Computed values

Task: estimate the r2SCAN result for CaHfN2 in R-3m.
Answer: hole effective mass in the ab plane 0.41 mₑ and effective hole mass along the crystallographic c axis 0.96 mₑ

Task: estimate the r2SCAN result for HfZr2Ni4Bi4 in I-42m.
Answer: hole effective mass in the ab plane 0.49 mₑ and effective hole mass along the crystallographic c axis 17 mₑ

Task: estimate the r2SCAN+U+rVV10 result for Na2Ag2NiCl6 in C2/m.
Answer: hole effective mass at 7° from the normal to the ab plane 2.1 mₑ, hole effective mass along b 3.8 mₑ and hole effective mass at 7° from the a axis 9.7 mₑ

Q: What does r2SCAN+rVV10 give for CuAu-I ordered In0.5Ga0.5As?
A: The hole effective mass in the ab plane is 0.30 mₑ and the effective hole mass along the crystallographic c axis is 0.40 mₑ.

Task: estimate the r2SCAN+rVV10 result for Cs4SnO4 in P21/c.
Answer: hole effective mass along b 8.4 mₑ, hole mass 11° off the bc-plane normal 32 mₑ and hole effective mass at 11° from the c axis 46 mₑ

Q: What does r2SCAN give for benitoite-type BaSnSi3O9?
A: The hole effective mass in the ab plane is 6.8 mₑ and the effective hole mass along the crystallographic c axis is 1.7 mₑ.

Task: estimate the r2SCAN+U result for LuVF6 in C2/m.
Answer: hole mass 12° off the bc-plane normal 13 mₑ, hole effective mass along b 18 mₑ and hole effective mass at 12° from the c axis 29 mₑ

Q: What does r2SCAN give for Li4Dy3ScSe8 in R-3m?
A: The hole effective mass in the ab plane is 1.6 mₑ and the effective hole mass along the crystallographic c axis is 0.38 mₑ.

Q: What does r2SCAN+rVV10 give for ordered CsI0.75Br0.25 in Cmmm?
A: The effective hole mass along the crystallographic c axis is 3.1 mₑ, the hole effective mass along b is 9.5 mₑ and the a-axis hole mass mh,a is 10 mₑ.

Task: estimate the r2SCAN+U result for AcNbVO6 in C2.
Answer: hole effective mass along [10−1] 3.4 mₑ

Task: estimate the r2SCAN result for CsRbGd2O4 in P-6m2.
Answer: hole effective mass in the ab plane 5.4 mₑ and effective hole mass along the crystallographic c axis 17 mₑ

Q: What does r2SCAN+rVV10 give for Rb2(SH)I in P21/m?
A: The hole effective mass along b is 3.4 mₑ, the hole effective mass along a direction 7° from [101] is 6.1 mₑ and the hole effective mass at 23° from the a axis is 8.6 mₑ.